DFT results

sodium lithium manganese iodide (Na3Li3MnI8) (R-3m, rhombohedral) by HSE06 => max abs(m) in Mn atomic spheres 4.65 μ_B